Calculated properties

r2SCAN meta-GGA predicts that BiLaNa2Se4 in P2/m, no. 10 has a bandgap (r2SCAN, SOC not included) of 1.90 eV. HSE06 with spin–orbit coupling predicts that electrons in AgAuS in P21/m has a Seebeck coefficient (1e+18 cm⁻³ doping, 300 K) of -300 μV/K, a Seebeck coefficient (1e+19 cm⁻³ doping, 300 K) of -127 μV/K and a Seebeck coefficient (1e+20 cm⁻³ doping, 300 K) of -35 μV/K.